compound  symmetry  functional  remark  result
Mg3TiSe5  #15  r2SCAN+rVV10  -  net moment 0.00 μB/formula unit
PaAuZn  P63/mmc  DFT (r2SCAN)  the magnetic order is undecided  net magnetisation 1.30 μB per formula unit
Nb3MoMn2  #123  DFT (r2SCAN)  -  magnetic moment 0.00 μB per formula unit
NbV2O3  P4/mmm  DFT (r2SCAN)  -  total magnetic moment 0.00 μB/formula unit
TiS  #59  r2SCAN+rVV10  -  net magnetic moment 0.00 μB/formula unit
CeReIn5  #123  DFT (LDA)  -  total spin moment 0.20 μB/formula unit
MgV3Fe8  #160  r2SCAN-L  doubtful; another spin order may be lower  net magnetic moment 13.81 μB per formula unit
ZnIn2SnO6  #73  DFT (r2SCAN)  -  total spin moment 0.00 μB/formula unit